formula & space group & system & method & remark & result \\
\hline
MnIn2Br4 & Fddd & - & DFT-HSE06 & - & calculated band gap Eg 3.4 eV \\
Hf2TiNbSi8 & Pm & Sc substituting for Hf (site 1 of 2), 1 in 4 & DFT-HSE06 & - & N(E) within ~0.4 eV of EF 0.238 states/eV per atom \\
BiSbTe3 & R3m & start: HSE06 & GW (G0W0@HSE06) & - & calculated band gap Eg 0.7 eV \\
Y4HfN5 & I4 & - & DFT-r2SCAN & - & V/N 14 Å³/atom \\
Mg6CrVO8 & P4/mmm & - & r2SCAN+U & - & number of electrons in occupied 3d states per Cr atom 4.5; centre of gravity of the occupied Cr 3d states with respect to the Fermi energy -3.40 eV; number of electrons in occupied 3d states per V atom 3.6; centre of gravity of the occupied V 3d states with respect to the Fermi energy -2.97 eV; number of electrons in occupied 2p states per O atom 5.4; centre of gravity of the occupied O 2p states with respect to the Fermi energy -6.81 eV \\
Ca2Hf7O16 & R-3 & N on O's site, site 6c at 0 0 0.43 & r2SCAN with HSE06 band edges & further charges may be stable & (+3/+2) triple donor level above the valence band 0.97 eV; (+3/+2) triple donor level below the conduction band 5.01 eV; (+2/+1) double donor level above the valence band 1.74 eV; (+2/+1) double donor level below the conduction band 4.24 eV; (+1/−1) transition level above the valence band 1.92 eV; (+1/−1) transition level below the conduction band 4.06 eV \\
HfGeO4 & I41/a & -1.2% biaxial strain in the (001) plane & HSE06+BSE & - & lowest direct exciton binding energy 0.425 eV; optical gap (lowest bright exciton) 6.051 eV; index of refraction at 589 nm (excitons included) 2.100 \\
TlIn(BO3)2 & R-3 & N_O & the study of a defect (r2SCAN, against HSE06's band edges) & - & E_form (mid-gap Fermi level, growth conditions favoring the defect) 4.88 eV \\